Calculated properties

Cr2MoO6V (No. 146); HSE; electronic DOS in a window of about ±0.4 eV centered on the Fermi energy: 0.001 states/eV per atom; maximum local spin moment: 2.386 μB
β-N4Si3, missing N atom complexed with N-site O; PBE0 (remark: the host may rearrange around O_N(0)); binding energy Eb ((O_N–v_N)^{1-} formed from O_N^{0} + v_N^{1-}, energy released on pairing): 1.54 eV
Cl7PrZr (No. 2); r2SCAN+rVV10 (remark: 4f levels left out); theoretical electronic band gap: 3.57 eV
9R-SZn (No. 160); HSE; theoretical electronic band gap: 3.42 eV [observed: SZn (phase not stated): band gap = 3.6 eV (bulk)]
NiAl(110) bonded to Sr-terminated SrHfO3(010) (orthorhombic perovskite type); r2SCAN+rVV10 (remark: this method failed a lab check: a work of adhesion's change between two substrates); ideal work of separation: 1.07 J/m²; W_adh (upper limit 2 × metal surface energy): 1.07 J/m²; wetting angle: 118 degrees
AgCu2SbS4 (I-42m); r2SCAN with spin–orbit coupling (remark: The undoped crystal's own electrons and holes change the coefficient by 10 μV/K or more up to 10¹⁹ per cm³ at 300 K, up to 10²⁰ at 600 K and up to 10²⁰ at 900 K, and the second set's often at heavier doping and lower temperature too. Those values, of which some even have their sign reversed, hang on the gap, and on giving electrons and holes the same relaxation time. r2SCAN usually makes a gap too narrow. HSE06 gives these bands a gap of 0.72 eV); 300 K thermoelectric power (TEP) without doping: -55 uV/K; 600 K thermoelectric power (TEP) without doping: -40 uV/K; 900 K thermoelectric power (TEP) without doping: -6 uV/K
C12H12O4 (No. 12); r2SCAN+rVV10 shifted to the HSE06 gap; photon energy at which the direct absorption coefficient reaches 1 μm⁻¹: 6.16 eV; theoretical absorption edge offset above Eg: 0.13 eV; photon energy at which the direct absorption coefficient reaches 10 μm⁻¹: 6.89 eV; optical absorption coefficient for vertical transitions at a wavelength of 589 nm: 0.00 per μm; photovoltaic efficiency limit of a 0.5 μm film from direct optical transitions: 0.0 %
Pd2Te3 (R-3c), (0001) surface, slab: large; RPBE; RPBE-calculated hydrogen adsorption energy ΔE_H*: 0.49 eV; *OOH adsorption energy ΔE from RPBE: 4.27 eV; RPBE adsorption energy of H relative to that of OOH: -3.78 eV
CaEu2TaO6 (P21/c); r²SCAN; plasma energy: 0.27 eV; root-mean-square Fermi velocity: 0.16 ×10⁵ m/s; electrical resistivity times electron MFP: 117 ×10⁻¹⁶ Ω m²; smallest principal plasma frequency: 0.09 eV; ħω_p (max): 0.42 eV; ρ × λ (best axis): 53.5 ×10⁻¹⁶ Ω m²
BiNbTi2 (No. 131); GGA-PBEsol; area-averaged γ of the equilibrium crystal shape (ECS): 1.52 J/m²; Wulff shape flatness: 1; elongation of the equilibrium crystal shape: 1; Wulff shape sphericity Ψ: 0.97; E_f of a 5 nm nanoparticle: 0.109 eV/atom
CoIr5Mo2 (No. 38); r²SCAN; 44 component of the elastic stiffness tensor in Voigt notation: 174 GPa; 55 component of the elastic stiffness tensor in Voigt notation: 150 GPa; 66 component of the elastic stiffness tensor in Voigt notation: 162 GPa
TiNbTe4 (C2/m); r2SCAN+rVV10; reflectance trough wavelength: 600 nm; reflectance at the dip minimum: 32 %
Gd3Cu8Ga4 (P63mc); PBE+U; V/N: 16.7 A^3/atom
ScGeTe4 (Cmc21); r2SCAN0; theoretical electronic band gap: 0.00 eV
(Sb0.875In0.125)2S3 (No. 62), substitutionally disordered alloy; r2SCAN+rVV10 (remark: The cell didn't keep the structure that is given, since its atoms moved up to 1.0 Å from their sites, so its values are those of a distorted form); formation energy from the elements: -0.35 eV/atom
HfN2Ra (No. 129); r2SCAN+rVV10; total magnetic moment per atom: 0.00 μB/atom
Zn7Ga3 (P-1); r²SCAN; Zn–Zn nearest-neighbor distance: 2.50 Å; Ga–Ga nearest-neighbor distance: 2.52 Å; nearest-neighbour bond length d(Zn–Ga): 2.52 Å
B3LaNiO7 (No. 67), at a temperature of 300 K; r2SCAN+U; frequency below which phonons contribute 50% of κL: 87 cm^-1; frequency below which phonons contribute 90% of κL: 468 cm^-1
ordered Cd0.75Hg0.25F2 (No. 6); r2SCAN+SOC; conduction-band effective mass: 0.36 m_0
β-Ga2Se3 (Cc), N on Se's site, site 4a at 0.16 0.08 0.38; r2SCAN with HSE06 band edges (remark: further charges may be stable); no. of unpaired electrons for defect charge 0: 1; no. of unpaired electrons for defect charge -1: 0.00
C18H18N4NiO6 (No. 2); r2SCAN+rVV10; total magnetic moment per atom: 0.04 μB/atom
IrO6W (No. 148); r2SCAN+U; formation energy from the elements: -1.40 eV/atom
rock-salt CaSe; revTPSS; isotropic modulus of rigidity: 34.5 GPa; polycrystalline elastic modulus E: 84.0 GPa; Poisson's ratio of a randomly oriented polycrystal: 0.218; stiffness matrix element C11: 114 GPa; stiffness matrix element C12: 17.6 GPa; stiffness matrix element C13: 17.6 GPa
AlO4W (No. 12); r2SCAN with HSE06 band edges (remark: only lower bounds); p-type pinning level above the valence band edge: 0.85 eV; n-type doping limit (E_CBM − EF): -0.95 eV